Computed values

With DFT-HSE06, we obtain for carbon incorporated on the arsenic sublattice paired with tellurium incorporated on the arsenic sublattice in GaAs a total magnetisation (charge state 0) of 0 μB.

Calculations on BiCu2Y2 in P4/mbm, #127 with DFT-r2SCAN yield a DOS(EF) of 0.43 per eV per atom.

Calculations on a dilute solid solution of silicon in silver subfluoride (Ag2F) with DFT-r2SCAN (remark: it replaces Ag; with a chemical potential of -0.2 eV for the replaced atom) yield a solution energy relative to the elemental solute of -1.01 eV.

Calculations on GaKSe3 in P1, #1 with r2SCAN+rVV10 yield an effective hole mass along a direction 16 degrees from the crystallographic b axis of 1.2 mₑ, an effective mass of holes at an angle of 27° to [10−1] of 2.3 mₑ and a hole effective mass at 13° from the c* axis of 5.7 mₑ.

Calculations on B11 CuTi (T = 600 K) with DFT-r2SCAN (remark: metallic, and in good metals electrons carry most of the heat; by r2SCAN, their part is 39 W/(m K) at 300 K; the lattice part leaves out scattering by electrons, so may be too high) yield a κL along a of 5.3 W/m-K, a lattice thermal conductivity along the b axis of 5.3 W/m-K and a κL,c of 5.0 W/m-K.

Calculations on Nowotny–Juza ZnLiN (T = 600 K) with DFT-r2SCAN yield a median free path ℓ of the phonons that carry heat of 11 nm, a median group velocity of heat-carrying phonons of 3.5 km s⁻¹ and a median relaxation time τ of the heat carriers of 3.3 ps.

With DFT-r2SCAN, we obtain for Mg2Cs3H7 in I4/mmm, #139 a computed VBM–CBM gap of 3.44 eV.

Calculations on YAgSe2 in P212121 with DFT-r2SCAN yield an energy above the convex hull of 10 meV/atom, an atomisation energy per atom of 4.44 eV per atom and a density of 5.91 g/cm3. When it is measured, the density is 5.79 g/cm³ (orthorhombic, AgErSe2 type, X-ray density).